Computed values

Q: What does DFT (r2SCAN) give for MgGa4 in Imma?
A: The ⟨q_Bader⟩(Mg) is 1.57 e and the ⟨q_Bader⟩(Ga) is -0.39 e.

Task: estimate the DFT (r2SCAN) result for LaCaB12 in P4/mmm, #123.
Answer: ⟨q_Bader⟩(Ca) 1.55 e, ⟨q_Bader⟩(La) 1.79 e and ⟨q_Bader⟩(B) -0.28 e

Task: estimate the DFT (r2SCAN) result for AgInMoO5 in C2/c.
Answer: ⟨q_Bader⟩(Ag) 0.72 e, ⟨q_Bader⟩(In) 2.02 e, ⟨q_Bader⟩(Mo) 2.71 e and ⟨q_Bader⟩(O) -1.09 e

Q: What does DFT (r2SCAN) give for InLa2 in Pnma, #62?
A: The ⟨q_Bader⟩(La) is 0.91 e and the ⟨q_Bader⟩(In) is -1.81 e.